Cu2NiCo2La in Cccm by HSE06 (remark: doubtful: it includes the strain energy of another functional's geometry) -> energy relative to the composition-weighted average of LaNi3Cu2 and LaCo3Cu2 in their P6/mmm forms -27.82 meV/atom